Task: estimate the HISS result for TiTaRuAl (Pmmm) (remark: without LO-TO splitting).
Answer: highest phonon wavenumber at q = 0 (without LO–TO splitting) 392 cm^-1

Q: What does r2SCAN+rVV10 give for a-Se0.56Ge0.44 (remark: a learned potential made the glass)?
A: The volumetric mass density is 4.621 g cm⁻³, the elastic modulus (E) is 23.428 GPa, the mean number of nearest neighbours is 2.870, the average bond length d_avg is 2.464 Å and the formation energy per atom is -0.156 eV per atom.

Q: What does HSE06 + spin-orbit coupling give for conduction electrons in monoclinic BaSi2O5?
A: The thermopower S with 1e+18 carriers/cm³ at 300 K is -398 μV K⁻¹ and the thermopower S with 1e+19 carriers/cm³ at 300 K is -207 μV K⁻¹.

Task: estimate the PBEsol+U result for ordered In0.5Ga0.5VO4 (C2/m, #12).
Answer: bulk elastic modulus 92 GPa

Q: What does DFT (LDA) give for Mg6SSe2Te3 (Pm, #6) ((100) plane strained biaxially by +1.2%)?
A: The theoretical VBM–CBM gap is 2.00 eV.

Q: What does DFT-r2SCAN give for Dy2O2(CN2) (P-3m1, #164)?
A: The electric field gradient (EFG) Vzz at carbon nuclei is -4.22 ×10²¹ V/m², the carbon electric field gradient (EFG) asymmetry parameter is 0.00, the electric field gradient (EFG) Vzz at oxygen nuclei is -0.67 ×10²¹ V/m², the oxygen electric field gradient (EFG) asymmetry parameter is 0.00, the size of the O NMR quadrupolar coupling CQ is 0.418 MHz and the highest NQR transition frequency for O is 0.125 MHz.

Q: What does DFT-r2SCAN give for RuInSn (P4/nmm, #129)?
A: The position of the reflectivity dip is 560 nm and the reflectance at the local minimum of the reflection spectrum is 40 %.

Q: What does PET-OMat-S (machine-learned potential) give for Ca3PBr3 (Pm-3m, #221)?
A: The Voigt–Reuss–Hill shear modulus is 23.61 GPa, the VRH Young's modulus is 58.30 GPa, the elastic constant C11 is 83.41 GPa, the elastic constant C12 is 13.23 GPa, the elastic constant C44 is 18.02 GPa and the Poisson's ratio (Voigt–Reuss–Hill average) is 0.235.

Q: What does DFT-r2SCAN give for PdSi on a Si(111) substrate, with segregated Al?
A: The interface energy E_int is 0.61 J m-2.

Q: What does DFT-HSE06 give for the (110) surface of CaWON2 (Pmc21) (ending in O over N, from the bulk band edges)?
A: The surface electron affinity χ is 3.99 eV.

Q: What does DFT-r2SCAN give for YSc2Pd4Al (R-3m, #166)?
A: The average Bader charge of Y is 1.69 e, the average Bader charge of Sc is 1.59 e, the average Bader charge of Pd is -1.57 e and the average Bader charge of Al is 1.41 e.

Task: estimate the r2SCAN + spin-orbit coupling result for electrons in BiScTeO6 (P-31c).
Answer: maximum power factor per unit relaxation time (PF/τ) at 300 K 12 ×10¹⁰ W/(m K² s), maximum power factor per unit relaxation time (PF/τ) at 600 K 24 ×10¹⁰ W/(m K² s) and maximum power factor per unit relaxation time (PF/τ) at 900 K 30 ×10¹⁰ W/(m K² s)

Q: What does r2SCAN + spin-orbit coupling give for MgTa2S4 (Imm2) (remark: The undoped crystal's own electrons and holes change the coefficient by 10 μV/K or more up to 10¹⁸ per cm³ at 300 K, up to 10¹⁹ at 600 K and up to 10²⁰ at 900 K, and the second set's often at heavier doping and lower temperature too. Those values, of which some even have their sign reversed, hang on the gap, and on giving electrons and holes the same relaxation time. r2SCAN usually makes a gap too narrow. HSE06 gives these bands a gap of 0.48 eV)?
A: The undoped a-axis Seebeck coefficient at 300 K is -108 μV K⁻¹, the undoped a-axis Seebeck coefficient at 600 K is -66 μV K⁻¹, the undoped a-axis Seebeck coefficient at 900 K is -33 μV K⁻¹, the intrinsic Sbb(300 K) is -45 μV K⁻¹, the intrinsic Sbb(600 K) is -59 μV K⁻¹ and the intrinsic Sbb(900 K) is -57 μV K⁻¹.

Task: estimate the DFT-r2SCAN result for Cu2C5NH4SCl (Pc, #7).
Answer: density of states effective mass for electrons 2.2 m0, 300 K effective density of conduction-band states NC 8.4e+19 cm⁻³, splitting between the lowest and second-lowest conduction bands 0.08 eV, hole mass 1.4 m0, effective hole mass for density of states calculations 3.1 m0 and 300 K effective density of valence-band states NV 1.4e+20 cm⁻³

Q: What does r2SCAN+U give for CrGeWO6 (P42nm)?
A: The second-order elastic constant C11 is 343 GPa, the second-order elastic constant C12 is 215 GPa, the second-order elastic constant C13 is 178 GPa, the second-order elastic constant C33 is 472 GPa, the second-order elastic constant C44 is 144 GPa and the second-order elastic constant C66 is 243 GPa.

Q: What does DFT-r2SCAN give for TiMnIrGe (F-43m, #216)?
A: The hole eff. mass (directional harmonic avg.) is 0.338 m0.

Q: What does r2SCAN with HSE06 band edges give for interstitial Bi in Bi4V2O11 (P-1) (remark: further charges may be stable)?
A: The zero-phonon line for hole capture in charge state +2 is 2.33 eV, the E_rel (h⁺ capture at q = +2) is 0.81 eV, the emission peak energy for radiative hole capture in charge state +2 is 1.52 eV and the emission FWHM at 300 K for hole capture in charge state +2 is 0.60 eV.

Q: What does r2SCAN+rVV10 shifted to the HSE06 gap give for TeSe5 (C2, #5)?
A: The long-wavelength limit of the optical refractive index n∞ is 3.50, the high-frequency dielectric constant is 12.2, the RI at 589 nm is 4.46, the static electronic birefringence is 0.674, the birefringence at 589 nm is 1.349 and the energy at which direct absorption first reaches 1 per micrometre is 1.50 eV.

Q: What does r2SCAN+rVV10 give for MgZn2BeTe4 (I-4, #82)?
A: The volume per atom is 27.8 Å³/atom.

Task: estimate the rev-vdW-DF2 result for Se (C2221) (-1% uniaxial strain along [010]).
Answer: electron effective mass m* 0.96 m0

Task: estimate the DFT-HSE06 result for the CuGa3P2Se2 (114) surface (P-4m2, #115) (CuGa3P2Se2-terminated, with CuGa3P2Se2 beneath, from the bulk band edges).
Answer: surface electron affinity χ 3.84 eV

Q: What does PET-OMat-S (machine-learned potential) give for Cu2HfAs2 (P-3m1, #164) (remark: without LO-TO splitting)?
A: The highest phonon wavenumber at q = 0 (without LO–TO splitting) is 221 cm^-1.

Task: estimate the DFT-r2SCAN result for Ca4AuIn (C2/c).
Answer: CIELAB lightness 85, CIELAB a* 0.00, b* (CIELAB color) 7 and CIELAB chroma 7

In experiments on SnS (Pnma), the band gap is 1.08 eV (orthorhombic).
Task: estimate the DFT-HSE06 result for alpha-SnS.
Answer: theoretical VBM–CBM gap 1.18 eV